Calculated properties

a-GeSe (atomic ratio Ge:Se = 8:92) was studied in r2SCAN+rVV10 (remark: a learned potential made the glass), where its vibrational entropy S_vib at room temperature equals 5.27 k_B per atom and its zero-point energy equals 25.2 meV/atom. a-La17.4Nb8.4Zr7.3Hf1.7O65.2 was studied in r2SCAN+rVV10 (remark: a learned potential made the glass), where its vibrational entropy S_vib at room temperature equals 2.71 k_B per atom and its zero-point energy equals 60.9 meV/atom. a-GeAsTeSe (atomic ratio Ge:As:Te:Se = 34:30:22:14) was studied in r2SCAN+rVV10 (remark: a learned potential made the glass), where its vibrational entropy S_vib at room temperature equals 4.92 k_B per atom and its zero-point energy equals 25.7 meV/atom. amorphous Ga11Te89 was studied in r2SCAN+rVV10 (remark: a learned potential made the glass), where its vibrational entropy S_vib at room temperature equals 6.04 k_B per atom and its zero-point energy equals 17.6 meV/atom. amorphous Ta50Nb30Bi20 oxide was studied in r2SCAN+rVV10 (remark: a learned potential made the glass), where its vibrational entropy S_vib at room temperature equals 2.62 k_B per atom and its zero-point energy equals 68.0 meV/atom. a-Hf27.6Al6.9O65.5 was studied in r2SCAN+rVV10 (remark: a learned potential made the glass), where its vibrational entropy S_vib at room temperature equals 2.29 k_B per atom and its zero-point energy equals 71.5 meV/atom. a-AsTeS (atomic ratio As:Te:S = 7:20:73) was studied in r2SCAN+rVV10 (remark: a learned potential made the glass), where its vibrational entropy S_vib at room temperature equals 4.39 k_B per atom and its zero-point energy equals 36.0 meV/atom. Within r2SCAN+rVV10, a-Si41O13N46 (remark: a learned potential made the glass) is found to have a vibrational entropy S_vib at room temperature of 1.25 k_B per atom and a zero-point energy of 111 meV/atom.